Q: What does r2SCAN+rVV10 give for the Vac$_\text{Fe}^{0}$ defect in FeI$_{12}$Tb$_7$ [R$\bar{3}$] (Fe-rich conditions)?
A: The unrelaxed formation energy is 1.48 eV and the change of net moment without 4f moments is 6 μB.

Task: estimate the r2SCAN+rVV10 result for rhombohedral RhF$_3$ (01$\bar{1}$2) on top of orthorhombic AlInN$_2$ (010) [wurtzite (10-10)].
Answer: work of separation 1.60 J/m², shortest distance across 2.04 Å and interface dipole 2.72 eV

Task: estimate the r2SCAN with HSE06 band edges result for the Li$_\text{Sr}$ defect in alpha-CN$_2$Sr (optimal growth conditions for forming the defect) (remark: further charges may be stable).
Answer: formation energy with Fermi level in mid gap 1.89 eV

Task: estimate the DFT-r2SCAN result for Hf$_3$In$_2$Zr$_3$ [Pmmm].
Answer: shear modulus 60.1 GPa, Young's modulus 151 GPa, Poisson ratio 0.26, density 9.85 g/cm³, hydrostatic bulk modulus 105 GPa and universal anisotropy index 0.67